Computed values

| Formula | Space group | Theory | Mean interband ε2 from 800 to 2500 nm |
|---|---|---|---|
| Zr4AlC2S | P-6m2 | r²SCAN | 30 |
| Ba2Pt6AlGe | C2/m | r²SCAN | 26 |
| triiron aluminide | I4/mmm | r²SCAN | 24 |
| Ca6IrPt | P-31c | r²SCAN | 31 |
| BaCaLa2Ir | P4/mmm | r²SCAN | 27 |
| Au4AlGe | C2/c | r²SCAN | 63 |
| ZrRhCu2 | I-4m2 | r²SCAN | 15 |
| Y6CuAl5 | Cmmm | r²SCAN | 19 |
| CaLa3Sn12 | P4/mmm | r²SCAN | 53 |
| Fe2WAl | P4/mmm | r²SCAN | 37 |
| LaMgCuGe2 | I-4m2 | r²SCAN | 21 |
| Mg5CuAu6 | Immm | r²SCAN | 32 |